Crystal; Symmetry; Case; Theory; Remark; Result
Cd2Sn2Sb3P; C2; p-type transport; r2SCAN + SOC; The undoped crystal's own electrons and holes change the coefficient by 10 μV/K or more up to 10¹⁸ per cm³ at 300 K, up to 10¹⁹ at 600 K and up to 10²⁰ at 900 K, and the second set's often at heavier doping and lower temperature too. Those values, of which some even have their sign reversed, hang on the gap, and on giving electrons and holes the same relaxation time. r2SCAN usually makes a gap too narrow. HSE06 gives these bands a gap of 0.26 eV; "peak thermoelectric power factor per relaxation time at 300 K for a thermopower magnitude of 100 μV/K or more 4.5 ×10¹⁰ W/(m K² s); peak thermoelectric power factor per relaxation time at 600 K for a thermopower magnitude of 100 μV/K or more 16 ×10¹⁰ W/(m K² s); peak thermoelectric power factor per relaxation time at 900 K for a thermopower magnitude of 100 μV/K or more 35 ×10¹⁰ W/(m K² s)"
Ni2Ag2In5Bi; P3m1; +3% biaxial strain in the (0001) plane; r2SCAN+rVV10; -; "DOS near EF (about ±0.2 eV) 0.395 states/eV per atom; strain energy per atom 12.29 meV atom⁻¹; mean in-plane stress (negative in compression) 3.157 GPa"
Ta2NiRuSn2; I-42d; -; r2SCAN; -; "peak electromechanical coupling k² of the shear thickness mode 3.6 %; largest thin-film piezoelectric coefficient e31,f 1.05 C m⁻²; max. energy harvesting FoM 4.0 GPa"
BSe; P-3m1; -; r2SCAN and r2SCAN+rVV10; -; frequency of the highest polar LO mode 606 1/cm
Y6CoSb2; P-62m; -; r2SCAN+rVV10; metallic, and in good metals electrons carry most of the heat; "B/G 2.01; longitudinal speed of sound 4.32 km/s; shear wave velocity 2.36 km/s; vm 2.63 km/s; θD 262 K; κL,min 0.56 W/m-K"
CuGaCOCl4; P-1; -; r2SCAN+rVV10; -; "effective mass of electrons at an angle of 5° to the crystallographic a axis 1.0 m_e; me* at 17° from the (010) plane normal 2.1 m_e; electron m* at 19° relative to the c axis 11 m_e"
La2Ni3ZnGa4; P-4m2; -; r2SCAN; -; resistivity–mean free path product along the worst axis 22.3 ×10⁻¹⁶ Ω m²
PbSi7C2Ge6; Imm2; +1.6% uniaxial strain along [001]; r2SCAN; -; lowest zone-center optical phonon frequency (negative if imaginary) 36.60 1/cm
LaHfNO2; I212121; neutral vacancy on the La sublattice (V_La), 30-atom cell; PBEsol; -; "total magnetization of the cell 3 μ_B; largest single-site spin moment (m_max) 0.369 μ_B"
Bi2ZnVO6; Cm; -; r2SCAN+U; -; "Bi-site Vzz -38.6 ×10²¹ V/m²; bismuth electric field gradient (EFG) asymmetry parameter 0.80; magnitude of e²qQ/h at the Bi site 394 MHz; highest zero-field quadrupole resonance frequency of the Bi nuclei 62.1 MHz; Zn-site Vzz -5.04 ×10²¹ V/m²; zinc electric field gradient (EFG) asymmetry parameter 0.17"
lead zirconate titanate 50/50; R3m; Fe atom occupying a Ti lattice site (Fe_Ti), in the growth that favours it most; r2SCAN with HSE06 band edges; further charges may be stable; "formation energy in the 0 charge state with the Fermi level at the valence band maximum 1.08 eV; formation energy in the -1 charge state with the Fermi level at the valence band maximum 1.95 eV; formation energy in the -2 charge state with the Fermi level at the valence band maximum 4.97 eV; formation energy in the -3 charge state with the Fermi level at the valence band maximum 8.99 eV"
C7H6N2O2S; Pna21; -; r2SCAN+rVV10; -; "conduction-band density-of-states effective mass 2.5 m_e; 300 K effective density of conduction-band states NC 9.8e+19 cm⁻³; gap to the next-higher conduction band 0.00 eV; mh* 5.8 m_e; density-of-states mass md* for holes 7.8 m_e; VB effective density of states at 300 K 5.5e+20 cm⁻³"
Ge3AsP2; C2/m; -; r2SCAN + SOC; -; "spin splitting of the valence band 0.00 meV; coefficient α of the SOC-induced valence-band spin splitting 0.00 eV Å; magnitude of the conduction-band spin splitting 0.00 meV; conduction-band spin-splitting coefficient α 0.00 eV Å"
Ta2W3Mo4; P-3m1; -; r2SCAN; -; E_form -0.13 eV/atom
BaGa2Te4; I422; -; r2SCAN+rVV10; -; "band center ε_5s − E_VBM of occupied Te states -10.33 eV; Te 5p electron count per atom (filled states) 4.5; band center ε_5p − E_VBM of occupied Te states -1.78 eV"
Na2CdSi2S6; Cc; -; r2SCAN; -; "E_above_hull 2 meV atom⁻¹; E_coh per atom 3.77 eV/atom; density 2.62 g/cm³"
Ag3(PF6)Br2; C2/m; -; r2SCAN; -; "mean atoms-in-molecules (AIM) basin volume for Ag 22.0 Å3; mean atoms-in-molecules (AIM) basin volume for P 2.2 Å3; mean atoms-in-molecules (AIM) basin volume for Br 30.5 Å3; mean atoms-in-molecules (AIM) basin volume for F 13.4 Å3"
GaAl2N3; Immm; at 2 GPa; PBEsol; -; "lowest zone-center optical phonon frequency (negative if imaginary) 196.0 1/cm; lattice thermal conductivity (κxx + κyy + κzz)/3 at 300 K 26.99 W/m-K; orientation-averaged phonon thermal conductivity at 300 K for isotopically pure material 27.18 W/m-K"
Ti2W2AgCu5; P4mm; -; r2SCAN+rVV10; doubtful: it includes the strain energy of another functional's geometry; E_form 0.14 eV/atom
LiBaBi; P63/mmc; -; r2SCAN; -; cell volume per atom 33.5 Å³ per atom
FeV2S4; C2/m; -; HSE06; -; "electron effective mass along the lightest direction 0.89 m_e; largest principal electron effective mass 7.0 m_e; conduction-band density-of-states effective mass 3.4 m_e; 300 K effective density of conduction-band states NC 1.6e+20 cm⁻³; mh* 1.5 m_e; hole effective mass along the lightest direction 0.83 m_e"
amorphous Ta10Te90 oxide; -; -; r2SCAN+rVV10; a learned potential made the glass; "density 5.871 g/cm³; Young's modulus 49.738 GPa; mean cationic coordination number ⟨CN⟩ 4.301; mean bond length ⟨d⟩ 1.971 angstrom; formation energy E_f -1.311 eV/atom"
Ca2MnPd7P3; I-4m2; -; r2SCAN; metallic, and in good metals electrons carry most of the heat; "B/G 2.86; longitudinal speed of sound 5.04 km/s; shear wave velocity 2.46 km/s; vm 2.77 km/s; θD 321 K; κL,min 0.84 W/m-K"
GdAuTe2; P-421m; -; r2SCAN+rVV10; -; "density 8.80 g/cm³; energy relative to competing phases 59 meV atom⁻¹; E_coh per atom 4.27 eV/atom"
SrScH5; C2/c; -; r2SCAN; -; "E_above_hull 26 meV atom⁻¹; E_coh per atom 3.10 eV/atom; density 2.91 g/cm³"
LiPaNpO6; P-31c; -; r2SCAN; -; largest local spin moment inside an integration sphere 1.02 μ_B
LiZrPdAl; F-43m; -; PBEsol; -; E_form -0.65 eV/atom
Ag8Mg3PdSi4Se16; P-4m2; -; HSEsol; -; cell volume per atom 24.3 Å³ per atom
Hf3TiSb2P2; P3m1; -; r2SCAN; -; "Sb 5p electron count per atom (filled states) 3.6; antimony 5p band centre (filled states only, Fermi level at zero) -3.12 eV; P 3p electron count per atom (filled states) 3.8; phosphorus 3p band centre (filled states only, Fermi level at zero) -4.39 eV"
Y2NiAuGa4; Amm2; -; r2SCAN; -; "Ni-site Vzz 3.26 ×10²¹ V/m²; nickel electric field gradient (EFG) asymmetry parameter 0.94; magnitude of e²qQ/h at the Ni site 12.8 MHz; highest zero-field quadrupole resonance frequency of the Ni nuclei 7.26 MHz"
LaBiS3; P21/m; -; HSE06; -; "computed smallest direct band-gap energy Eg,dir 1.97 eV; computed band gap including spin-orbit coupling 1.43 eV; computed minimum vertical band gap in the presence of SOC 1.50 eV"
V12Cu3Ga4AlN4 (2-1-13) surface; R3; -; r2SCAN; -; surface energy 2.66 J m-2